First-principles data

Ti3Mo3Sn2 in R32
functional: r²SCAN
unit cell volume (hexagonal axes, Z = 3): 406.8 Å³

ThCr2Si2-type SrCo2P2
functional: PET-OMat-S (machine-learned potential)
unit cell volume: 165.7 Å³
number of atoms in the cell: 10

L12 titanium trialuminide in Pm-3m
functional: TM
unit cell volume (4 atoms): 61.32 Å³

ScHfGe2N5 in C2/m
functional: r²SCAN
unit cell volume (36 atoms): 503.6 Å³

Rb3Sr2NpO6 in C2/m
functional: r²SCAN
unit cell volume: 447.6 Å³
number of atoms in the cell: 24

Mn2CoGe in Imm2
functional: r²SCAN
unit cell volume: 105.0 Å³
number of atoms in the cell: 8

ScCuB in Cmcm
functional: r²SCAN+D3(BJ)-ATM
unit cell volume: 148.2 Å³
number of formula units Z: 4

Na10CuAgAs4 in P2/m
functional: PET-OMat-S (machine-learned potential)
unit cell volume (16 atoms): 380.1 Å³

Mg2IrH2 in Cmcm
functional: PBEsol
unit cell volume: 259.8 Å³
number of atoms in the cell: 20

Li5BeMn2N3S in Pc
functional: r²SCAN
unit cell volume (Z = 2): 262.8 Å³

orthorhombic zinc chloride
functional: PBE+D3(BJ)
unit cell volume: 295.3 Å³
number of formula units Z: 4
volume per atom: 24.61 Å³

LuCu5S4 in P21/m
functional: PBE
unit cell volume: 345.8 Å³
number of formula units Z: 2
volume per atom: 17.29 Å³

CsC8P in P2_1/m
functional: r²SCAN+rVV10
unit cell volume (Z = 2): 307.8 Å³
volume per atom: 15.39 Å³

Sc2MnCo2 in Immm
functional: r²SCAN
unit cell volume (10 atoms): 158.8 Å³

In(NO2)3 in R-3
functional: r²SCAN
unit cell volume (hexagonal axes): 846.0 Å³
number of atoms in the cell: 60
volume per atom: 14.10 Å³

NbFe2Rh3 in Cmmm
functional: r²SCAN
unit cell volume (156 atoms): 2118 Å³

Pb4CdSe5 in Immm
functional: GFN1-xTB (tight binding)
unit cell volume (Z = 2): 526.1 Å³

Hg2Sn2S3Te in Pmmm
functional: PBE
unit cell volume: 200.3 Å³
number of formula units Z: 1
volume per atom: 25.04 Å³

Ni4AlS4 in P-43m
functional: r²SCAN
unit cell volume (9 atoms): 141.5 Å³
volume per atom: 15.72 Å³

HfZr3C2Si2 in Pm
functional: PBEsol
unit cell volume: 113.6 Å³
number of atoms in the cell: 8

SrMg4O5 in Cmc2_1
functional: r²SCAN
unit cell volume (160 atoms): 1838 Å³
volume per atom: 11.49 Å³

TbNiHg in Cmcm
functional: PBEsol
unit cell volume (Z = 4): 234.2 Å³

BiIn2GaO6 in R3
functional: LDA
unit cell volume (hexagonal axes): 367.0 Å³
number of atoms in the cell: 30

GePtO4 in Cmmm
functional: MACE-MPA-0 (machine-learned potential)
unit cell volume (Z = 2): 128.1 Å³

Ru7Al in P-6m2
functional: r²SCAN+SOC
unit cell volume (8 atoms): 108.4 Å³
volume per atom: 13.55 Å³

Zn6PAs3 in R-3m
functional: PBEsol
unit cell volume (hexagonal axes, 30 atoms): 579.5 Å³

ThOHI in R-3m
functional: vdW-DF2
unit cell volume (hexagonal axes): 521.0 Å³
number of formula units Z: 6

InSiPSe in P6_3mc
functional: r²SCAN+rVV10
unit cell volume: 196.9 Å³
number of atoms in the cell: 8

Sc2S3 (scandium(III) sulfide) in P2_1/m
functional: r²SCAN+D3(BJ)-ATM
unit cell volume: 214.2 Å³
number of formula units Z: 2
volume per atom: 21.42 Å³

AlInGa2O6 in R3
functional: PBEsol
unit cell volume (hexagonal axes): 303.9 Å³
number of formula units Z: 3

TaNb2O6 in P42/mnm
functional: PBEsol
unit cell volume: 211.1 Å³
number of formula units Z: 2
volume per atom: 11.73 Å³

high quartz (silica)
functional: rigid-ion Morse (force field)
unit cell volume: 124.6 Å³
number of formula units Z: 3
volume per atom: 13.85 Å³